Computed values

Compound	Symmetry	Case	Functional	Remark	Energy of cleavage [J/m²]
CdGeSe3	No. 160	sheet, 2L	rVV10	doubtful	0.56
Zr3HfSe8	No. 164	sheet, 1-layer	PBE+D3(BJ)	-	0.44
CrSBr	Pmmn	sheet, 2 layers	DFT-LDA	-	0.16
WMoTe4	Pmn21	sheet, 2 layers	PBE+D3(BJ)	-	0.59
ZrHf3Se8	No. 10	sheet, 1-layer	PBE+D3(BJ)	-	0.44
yttrium chloride (YCl3)	No. 12	sheet, 2L	MACE-MPA-0+D3(BJ) (machine-learned potential)	-	0.15
SbAsO4	No. 11	sheet, 1-layer	SevenNet-0+D3(BJ) (machine-learned potential)	-	0.47
MoWS2Se2	No. 8	sheet, 2L	PET-OMAD-S+D3(BJ) (machine-learned potential)	-	0.90